Calculated properties

- RbK2PtO4 (rubidium potassium platinum oxide) (space group I-4m2): r2SCAN meta-GGA conventional cell volume 290.7 Å³, number of formula units Z 2, volume per atom 18.17 Å³
- LaMoN3 (space group Pna21): r2SCAN meta-GGA conventional cell volume 262.4 Å³, number of atoms in the cell 20
- triclinic SnTa<sub>2</sub>MoTeSe<sub>2</sub>S<sub>3</sub> (space group P-1, no. 2): r2SCAN meta-GGA conventional cell volume 453.6 Å³, number of atoms in the cell 20
- LuNi<sub>2</sub> Laves phase (space group Fd-3m, no. 227): MACE-MPA-0 (machine-learned potential) conventional cell volume (24 atoms) 355.3 Å³